Calculated properties

At the r²SCAN shifted to the HSE06 gap level, CuAuAl2Se4 in I-42m shows a n(0) of 2.66, an electronic part of the relative permittivity (εel) of 7.08, a n(589 nm) of 2.85, a double refraction at long wavelengths of 0.052, a birefringence Δn at 589 nm of 0.255 and a lowest photon energy with direct absorption coefficient α_dir ≥ 1 μm⁻¹ of 1.39 eV.
At the DFT (r2SCAN) level, Sc3Zn2In in P4/mmm shows a cell parameter a of 3.336 Å, a lattice parameter c of 10.63 Å, a mass per unit volume of 5.339 g/cm^3 and an average nearest-neighbor distance of 2.912 Å.
At the DFT (r2SCAN) level, LiBaP in P63/mmc shows a modulus of elasticity in shear of 31 GPa and a tensile modulus of 75 GPa.
According to DFT (r2SCAN), YTiSn in No. 129 has a relative change in magnetic moment per unit volumetric strain, (dM/M)/(dV/V) of 0.47 and a bulk modulus of elasticity of 80.5 GPa.
At the DFT (r2SCAN) level, NaCuHfS3 in No. 11 shows an energy above hull (E_hull) of 0.0 meV atom⁻¹, a cohesive energy (E_coh) of 4.77 eV atom⁻¹, a mass per unit volume of 5.03 g/cm^3 and a formation energy E_f calculated with spin–orbit coupling (SOC) of -1.400 eV atom⁻¹.
According to r²SCAN+rVV10, CaLaAgTe3 in No. 11 (at a temperature of 300 K) has a phonon thermal conductivity (κph) of 1.4 W/(m·K), an isotopically pure lattice thermal conductivity of 1.4 W/(m·K), a lattice thermal conductivity of a polycrystal with 100 nm grains of 1.0 W/(m·K), a phononic thermal diffusivity of 1.1 mm²/s, a heat capacity at constant volume (Cv) of 1.30 MJ/(m³ K) and an anharmonic phonon line width in % of frequency (heat-capacity-weighted average) of 3.2.
At the r²SCAN+U level, AlTi3B6O16 in No. 8 shows a mass per unit volume of 3.90 g/cm^3.
At the r²SCAN+U shifted to the HSE06 gap level, NiRuF5 in No. 15 shows a n(0) of 1.64, an electronic part of the relative permittivity (εel) of 2.67, a n(589 nm) of 1.67, a double refraction at long wavelengths of 0.015, a birefringence Δn at 589 nm of 0.030 and a lowest photon energy with direct absorption coefficient α_dir ≥ 1 μm⁻¹ of 3.39 eV.
According to HSE06+SOC, ZnS0.25Se0.6875Te0.0625/ZnS0.125Se0.875 on GaAs(001) has a conduction-band edge of the second layer above that of the first layer of -0.009 eV, a valence-band edge of the first layer above that of the second layer of 0.120 eV, a computed bandgap of the first layer of 2.251 eV and a computed bandgap of the second layer of 2.362 eV.
According to r²SCAN+rVV10, AsSBr in No. 14 has a ΔEf of -0.3 eV atom⁻¹.
According to DFT (LDA), C10H4I2N4S4 in No. 14 has a computed band gap of 1.0 eV.
At the DFT (r2SCAN) level, Zr2Co2Sn in No. 65 shows a mean Zr Bader volume of 14.9 Å³, a mean Co Bader volume of 15.9 Å³ and a mean Sn Bader volume of 26.8 Å³.
According to r²SCAN+rVV10, Sr3Ca3As4P2 in No. 189 has a modulus of elasticity in shear of 30.1 GPa, a tensile modulus of 75.2 GPa, a ν of 0.25, a mass per unit volume of 3.74 g/cm^3, a bulk modulus of elasticity of 49.9 GPa and a universal anisotropy of 0.04.
According to DFT (r2SCAN), Ag2CaPbBr6 in R3 has a computed band gap of 2.9 eV.
At the r²SCAN+rVV10 level, ZnSnP2(110) (I-42d) grown on ZnSnAs2(110) (I-42d) shows a work of separation of 1.73 J/m2, a shortest interatomic distance across the interface of 2.37 Å and an interface dipole barrier of 0.10 eV.
According to DFT (PBEsol), TiGaSi in Cmcm (at 12 GPa) has a volume per atom of 14 Å³/atom.
According to DFT (r2SCAN), RhPdSn6 in C2/m has a L* of 85, a CIE 1976 a* coordinate of 0.00, a color parameter b* of 4 and a C*ab of 4.
At the DFT (r2SCAN) level, Sc6RuIn2 in No. 189 shows a DOS at the Fermi level of 1.06 per eV per atom.
According to self-consistent phonons (a learned potential corrected by r²SCAN, on DFT's structure as the potential relaxed it when warm), Zn3As2O6 in P21/c has a SCPH phonon free energy at 300 K using a machine-learned potential corrected to r2SCAN of 27.6 meV atom⁻¹ and a SCPH anharmonicity parameter σ at T = 300 K with an interatomic potential corrected to the r2SCAN level of 0.249.
At the DFT (LDA) level, a neutral Ga vacancy (site 1 of 4) in In3Ga4AlSb8 in Cm (48-atom cell, from the pure elements) (remark: doubtful: it includes the strain energy of another functional's geometry) shows an energy of formation of 2.5 eV.
According to HSE06+SOC, Al5Sb3Te3 in No. 25 has a S (undoped, 900 K) of -354 uV/K.
According to r²SCAN+rVV10, La6Sb5As in No. 12 has an electric field gradient Vzz at As of 0.12 ×10²¹ V/m², an asymmetry parameter of the electric field gradient at As of 0.39, a magnitude of CQ(As) of 0.886 MHz and a highest-frequency As NQR line of 0.454 MHz.
At the DFT (r2SCAN) level, Fr2Sn(NH2)6 in No. 147 shows a mean Fr Bader volume of 40.7 Å³, a mean Sn Bader volume of 11.4 Å³, a mean N Bader volume of 17.8 Å³ and a mean H Bader volume of 4.5 Å³.
According to PET-OMat-S (machine-learned potential), Sc8Rh4Co2NiPd in No. 10 has a ΔEf of -0.7 eV atom⁻¹.